With LDA, we obtain for MgCu2F8 (space group I422) (remark: doubtful) a mean electron mass of 2.01 m_e.
With PBEsol, we obtain for m-HfO2 ((001) plane strained biaxially by -1.5%) a mean electron mass of 1.21 m_e.
With r2SCAN, we obtain for Ga2Na2S6Si (space group Fdd2, #43) a mean electron mass of 0.39 m_e.
Calculations on C6H4BBrO2 (space group C2/c, #15) (-2.25% biaxial strain parallel to (001), zero out-of-plane strain) with LDA yield a mean electron mass of 1.49 m_e.